At the r2SCAN+rVV10 level, CsHgPO4 (C2) shows a formation energy from the elements of -1.87 eV/atom.
At the DFT (r2SCAN) level, A15 V3Pt (Pm-3n) shows a formation energy from the elements of -0.49 eV/atom.
According to DFT (r2SCAN), K2Se3 (Cmc2_1) has a formation energy from the elements of -0.95 eV/atom.
According to DFT-PBE, ReMn3 (Pm-3n) has a formation energy from the elements of 0.08 eV/atom.